Simulation summary

WC predicts that B6 Hf2 V1 (R-3m) (remark: doubtful: it includes the strain energy of another functional's geometry) has a HfB2–VB2 mixing energy (P6/mmm endmembers as reference) of 70.06 meV/atom.